| crystal | method | Be K-edge XANES first-peak cross section (BSE) [Mb] |
|---|---|---|
| α-BeSO₄ | the Bethe-Salpeter equation for an X-ray absorption spectrum (on r2SCAN's bands) | 20.2 |